DFT results

## Na6AlF12 (R-3)
DFT (r2SCAN) results
quadrupole coupling size (Al): 1.78 MHz
highest NQR line (Al): 0.535 MHz

## double perovskite Ca2ScSbO6
DFT (r2SCAN) results
quadrupole coupling size (Sc): 2.97 MHz
highest NQR line (Sc): 0.582 MHz
field gradient Vzz (Sb): -1.39 ×10²¹ V/m²
field gradient's asymmetry (Sb): 0.79
quadrupole coupling size (Sb): 18.2 MHz
highest NQR line (Sb): 5.00 MHz

## Sr3LuIrO6 (R-3c, #167)
DFT (r2SCAN) results
quadrupole coupling size (Lu): 2959 MHz
highest NQR line (Lu): 634 MHz
field gradient Vzz (O): 8.09 ×10²¹ V/m²
field gradient's asymmetry (O): 0.13
quadrupole coupling size (O): 5.01 MHz
highest NQR line (O): 1.50 MHz

## HfZrTiNi3PdAs4 (Pm, #6)
DFT (r2SCAN) results
quadrupole coupling size (Zr): 16.2 MHz
highest NQR line (Zr): 4.75 MHz
field gradient Vzz (Ti): -2.22 ×10²¹ V/m²
field gradient's asymmetry (Ti): 0.09
quadrupole coupling size (Ti): 13.2 MHz
highest NQR line (Ti): 2.83 MHz

## C13H12ClN3O3S (P-1, #2)
r2SCAN+rVV10 results
quadrupole coupling size (Cl): 70.2 MHz
highest NQR line (Cl): 35.1 MHz

## Gd2Rh5B4 (Fmmm, #69)
DFT (r2SCAN) results
quadrupole coupling size (B): 0.687 MHz
highest NQR line (B): 0.374 MHz

## CuInW2O8 (C2/c, #15)
DFT (r2SCAN) results
quadrupole coupling size (In): 84.6 MHz
highest NQR line (In): 13.9 MHz
field gradient Vzz (W): 16.7 ×10²¹ V/m²
field gradient's asymmetry (W): 0.42

## NiAs-type cobalt monoarsenide
DFT (r2SCAN) results
quadrupole coupling size (As): 46.9 MHz
highest NQR line (As): 23.5 MHz